First-principles data

Compound, Symmetry, Theory, Result
monoclinic PbSi3Sn4, Cm, PET-OMat-S (machine-learned potential), unit-cell volume (16 atoms) 493.1 Å³; volume per atom 30.82 Å³
cubic RbAlO2 (rubidium aluminate), Fd-3m, PBEsol, unit-cell volume (32 atoms) 526.6 Å³
tetragonal ZrSiC2, P-4m2, HISS, unit-cell volume (4 atoms) 52.41 Å³; volume per atom 13.10 Å³
triclinic Zn5HgS6, P1, r2SCAN, unit-cell volume 223.7 Å³; number of atoms in the cell 12
ZrIrSi, P-62m, PET-OMAD-S (machine-learned potential), unit-cell volume (Z = 3) 141.1 Å³
rhombohedral ordered GaP0.5Sb0.5, R3m, PBEsol, unit-cell volume (hexagonal axes) 580.4 Å³; number of atoms in the cell 24
monoclinic Ba2BiPbO6, C2/m, PBE, unit-cell volume (Z = 2) 334.9 Å³; volume per atom 16.74 Å³
rhombohedral Hf2V2C3N, R-3m, HSE06, unit-cell volume (hexagonal axes) 249.3 Å³; number of atoms in the cell 24
monoclinic NaAg2InF6, P2_1/c, r2SCAN, unit-cell volume 282.4 Å³; number of formula units Z 2
ThPt5, P6/mmm, r²SCAN+rVV10, unit-cell volume (6 atoms) 109.4 Å³
rhombohedral B5NP2As2, R3m, GFN1-xTB (tight binding), unit-cell volume (hexagonal axes) 338.0 Å³; number of atoms in the cell 30
Na2CuV2O4F6·2H2O, P21/c, r²SCAN+U, unit-cell volume (42 atoms) 436.8 Å³
monoclinic TaNb3P3N, Cm, PBEsol, unit-cell volume 228.8 Å³; number of atoms in the cell 16
rhombohedral CuAlSi2O6, R32, SevenNet-0 (machine-learned potential), "unit-cell volume (hexagonal axes, 30 atoms) 260.6 Å³"
orthorhombic TiSn3O8, C222, rigid-ion Morse (force field), unit-cell volume 306.3 Å³; number of formula units Z 2; volume per atom 12.76 Å³
zeta-CoZn13, -, SevenNet-l3i5 (machine-learned potential), unit-cell volume 408.9 Å³; number of atoms in the cell 28
Gd2TiO5, Pnma, r2SCAN, unit-cell volume (Z = 4) 445.1 Å³; volume per atom 13.91 Å³
trigonal Ga3P2As, P3m1, r2SCAN, unit-cell volume (6 atoms) 126.2 Å³; volume per atom 21.03 Å³
phi-AgIn2, -, r2SCAN, unit-cell volume (12 atoms) 269.1 Å³; volume per atom 22.42 Å³
orthorhombic Fe2Mn, Cmcm, LDA, unit-cell volume (12 atoms) 117.0 Å³
orthorhombic MgCoGa2, Pnma, r2SCAN, unit-cell volume 241.0 Å³; number of atoms in the cell 16
cubic Ag2NiSn, Fm-3m, LDA, unit-cell volume 255.0 Å³; number of formula units Z 4
Y2Mn3Ge5, Ibam, r2SCAN, unit-cell volume (40 atoms) 712.0 Å³
triclinic Mg4Si3GeN8, P1, PET-OMat-S (machine-learned potential), unit-cell volume (16 atoms) 178.4 Å³
triclinic CaY7Cr8Te8O48, P-1, r²SCAN+U, unit-cell volume (Z = 1) 884.9 Å³
Ac2CoRhO6, R-3, r²SCAN+U, "unit-cell volume (hexagonal axes, 30 atoms) 385.5 Å³"
rhombohedral ScBN2, R3, PBE+D3(BJ), "unit-cell volume (hexagonal axes, 36 atoms) 419.6 Å³"
tetragonal La3Po4, I4_1/amd, r2SCAN, unit-cell volume (28 atoms) 1116 Å³
La2Co12Si7, P-6, r2SCAN, unit-cell volume 272.8 Å³; number of formula units Z 1
γ-titanium aluminide, P4/mmm, EAM (force field), unit-cell volume (2 atoms) 34.78 Å³
rhombohedral BeMg4S4Te, R3m, r2SCAN, "unit-cell volume (hexagonal axes, Z = 3) 688.7 Å³; volume per atom 22.96 Å³"
cubic CaMn3O4, Pm-3m, r²SCAN+U, unit-cell volume 93.12 Å³; number of formula units Z 1; volume per atom 11.64 Å³